| Compound | Symmetry | Case | Functional | Surface IP [eV] |
|---|---|---|---|---|
| Al<sub>2</sub>B<sub>2</sub>N<sub>3</sub>P | Cm | (010) surface plane, 5.4 Å thick | DFT (PBE) | 4.88 |